Computed values

When melt-quenched amorphous Te-S-Se-Ge (25 at.% S, 25 at.% Se and 20 at.% Ge, balance Te) is calculated with r2SCAN+rVV10 (remark: a learned potential made the glass), the static dielectric constant (electronic + ionic) is 13.3.
We ran r2SCAN on amorphous Al69Li31 oxide (remark: a learned potential made the glass) and found that its total dielectric constant (electronic + ionic) is 9.050.
We ran r2SCAN on melt-quenched amorphous tantalum strontium oxide (Ta0.8Sr0.2O2.2) (remark: a learned potential made the glass) and found that its total dielectric constant (electronic + ionic) is 16.144.
We ran r2SCAN on melt-quenched amorphous lanthanum silicon aluminum oxide (Si/(La+Si+Al) = 0.3, Al/(La+Si+Al) = 0.18) (remark: a learned potential made the glass) and found that its total dielectric constant (electronic + ionic) is 14.8.
We ran r2SCAN on melt-quenched amorphous tantalum silicon zirconium oxide (Si/(Ta+Si+Zr) = 0.29, Zr/(Ta+Si+Zr) = 0.13) (remark: a learned potential made the glass) and found that its total dielectric constant (electronic + ionic) is 12.940.
We ran r2SCAN on amorphous As12S57Se31 (remark: a learned potential made the glass) and found that its total dielectric constant (electronic + ionic) is 6.636.
When amorphous Si61Al39 oxynitride with 47% N is calculated with r2SCAN (remark: a learned potential made the glass), the total dielectric constant (electronic + ionic) is 7.784.
When melt-quenched amorphous silicon lanthanum aluminum oxide (La/(Si+La+Al) = 0.31, Al/(Si+La+Al) = 0.16) is calculated with r2SCAN (remark: a learned potential made the glass), the total dielectric constant (electronic + ionic) is 10.715.
When melt-quenched amorphous Hf-Si-Zr-O (cation ratio Hf:Si:Zr = 63:30:7) is calculated with r2SCAN (remark: a learned potential made the glass), the total dielectric constant (electronic + ionic) is 13.202.
We ran r2SCAN on amorphous Si73P27 oxide (remark: a learned potential made the glass) and found that its total dielectric constant (electronic + ionic) is 4.228.
When melt-quenched amorphous Al-Y-O (cation ratio Al:Y = 52:48) is calculated with r2SCAN (remark: a learned potential made the glass), the total dielectric constant (electronic + ionic) is 13.375.
When melt-quenched amorphous GeAs2Te2 is calculated with r2SCAN (remark: a learned potential made the glass), the total dielectric constant (electronic + ionic) is 19.751.
We ran r2SCAN on melt-quenched amorphous hafnium lanthanum aluminum oxide (La/(Hf+La+Al) = 0.29, Al/(Hf+La+Al) = 0.23) (remark: a learned potential made the glass) and found that its total dielectric constant (electronic + ionic) is 18.420.
We ran r2SCAN on melt-quenched amorphous silicon barium oxide (Ba/(Si+Ba) = 0.38) (remark: a learned potential made the glass) and found that its total dielectric constant (electronic + ionic) is 8.678.
We ran r2SCAN on melt-quenched amorphous tantalum gallium zirconium oxide (Ta0.85Ga0.08Zr0.07O2.385) (remark: a learned potential made the glass) and found that its total dielectric constant (electronic + ionic) is 18.232.
We ran r2SCAN on melt-quenched amorphous SiZrON (27.5 at.% Si, 7.8 at.% Zr, 53.1 at.% O and 11.7 at.% N) (remark: a learned potential made the glass) and found that its total dielectric constant (electronic + ionic) is 6.824.
We ran r2SCAN on melt-quenched amorphous silicon magnesium strontium oxide (Mg/(Si+Mg+Sr) = 0.31, Sr/(Si+Mg+Sr) = 0.16) (remark: a learned potential made the glass) and found that its total dielectric constant (electronic + ionic) is 7.139.
When melt-quenched amorphous SiLaON (32 at.% Si, 8 at.% La, 28.2 at.% O and 31.8 at.% N) is calculated with r2SCAN (remark: a learned potential made the glass), the total dielectric constant (electronic + ionic) is 10.452.
When amorphous Hf59Ge22Ta19 oxide is calculated with r2SCAN (remark: a learned potential made the glass), the total dielectric constant (electronic + ionic) is 16.160.
We ran r2SCAN on melt-quenched amorphous AlSiON (31.7 at.% Al, 8.9 at.% Si, 47.5 at.% O and 11.9 at.% N) (remark: a learned potential made the glass) and found that its total dielectric constant (electronic + ionic) is 8.356.
When amorphous Si50Se50 is calculated with r2SCAN (remark: a learned potential made the glass), the total dielectric constant (electronic + ionic) is 8.252.